WScLaO₆ (P312, no. 149) (on the lattice of LaAlWO6) was studied in G0W0+BSE (remark: doubtful), where its binding energy E_bind of the lowest momentum-direct exciton equals 0.920 eV, its lowest dipole-allowed exciton energy equals 4.789 eV and its n_BSE(589 nm) equals 2.203.
HfGeO₄ (I4₁/amd, no. 141) (on the lattice of HfSiO4) was studied in HSE06+BSE, where its binding energy E_bind of the lowest momentum-direct exciton equals 0.606 eV and its n_BSE(589 nm) equals 1.992.
HfSi3O8 (C2/m) was studied in HSE06+BSE, where its binding energy E_bind of the lowest momentum-direct exciton equals 0.656 eV and its n_BSE(589 nm) equals 1.915.
Within HSE06+BSE, LiYS₂ (P2/m, no. 10) is found to have a binding energy E_bind of the lowest momentum-direct exciton of 0.504 eV and a n_BSE(589 nm) of 2.503.
Within HSE06+BSE, K2SrPbSn2O7 (P3) is found to have a binding energy E_bind of the lowest momentum-direct exciton of 1.083 eV, a lowest dipole-allowed exciton energy of 3.306 eV, a strong-absorption onset (α = 10 μm⁻¹) of 3.215 eV, a R at 589 nm of 11.74 % and a n(589 nm) of 2.042.
Within HSE06+BSE, ZrSi₂O₆ (P3̄1m, no. 162) (on the lattice of ZrGe2O6) is found to have a binding energy E_bind of the lowest momentum-direct exciton of 0.757 eV, a lowest dipole-allowed exciton energy of 4.299 eV and a n_BSE(589 nm) of 2.083.
Within HSE06+BSE, H₂As₂ZrO₆ (P3̄m1, no. 164) (on the lattice of H2P2ZrO6) is found to have a binding energy E_bind of the lowest momentum-direct exciton of 0.962 eV and a n_BSE(589 nm) of 1.911.
TlCs₂Cl₅ (I4mm, no. 107) was studied in HSE06+BSE, where its binding energy E_bind of the lowest momentum-direct exciton equals 1.689 eV and its lowest dipole-allowed exciton energy equals 2.313 eV.